Computed values

crystal & space group & method & result \\
\hline
BiTlCs₂O₃ & P2₁3 & HSE & volume of the conventional unit cell (Z = 4) 785.4 Å³ \\
TaTiC₂ & P-6m2 & SevenNet-l3i5 (machine-learned potential) & unit-cell volume (Z = 1) 50.79 Å³ \\
Cr₄AlLiO₈ & F-43m & r2SCAN+U & unit cell volume 551.0 Å³; number of atoms in the cell 56; volume per atom 9.840 Å³ \\
Ga₂Pd₂CaSr & P-3m1 & WC & volume of the unit cell 131.9 Å³; number of formula units Z 1 \\
Al₇Ag₂Ca₃ & R-3m & r²SCAN & unit cell volume (hexagonal axes, 36 atoms) 726.5 Å³; volume per atom 20.18 Å³ \\
CdNa₂S₂ & P3m1 & r2SCAN+rVV10 & volume of the unit cell (5 atoms) 109.1 Å³ \\
Al₃Cu₃Ag & I4mm & GGA-PBEsol & cell volume 191.0 Å³; number of formula units Z 2 \\
Ga₄TeSe₂S & P3m1 & PBE+D3(BJ) & unit cell volume 199.4 Å³; number of formula units Z 1 \\
Cu₂MnV₆Ti₆ & Fmmm & PET-OMat-S (machine-learned potential) & cell volume V (Z = 4) 861.4 Å³ \\
Ba2CoMoO6 & Fm-3m & MACE-MPA-0 (machine-learned potential) & unit cell volume (40 atoms) 560.5 Å³ \\
CuAlSeTe & Cc & r²SCAN & volume of the conventional unit cell (Z = 4) 390.0 Å³ \\
AlAg₂ & C2/m & EAM (force field) & unit cell volume 203.5 Å³; number of atoms in the cell 12 \\
AlGaIn₃N₅ & R3m & r²SCAN & unit cell volume (hexagonal axes, 30 atoms) 410.5 Å³ \\
AlTlPAs & P3m1 & GGA-PBEsol & volume of the unit cell (Z = 1) 99.31 Å³ \\
MgRuAs & P4/nmm & DFT-LDA & volume of the unit cell (Z = 2) 99.22 Å³ \\
Hg₃Sn₂Se₂Te₃ & Imm2 & r²SCAN & cell volume (20 atoms) 555.7 Å³ \\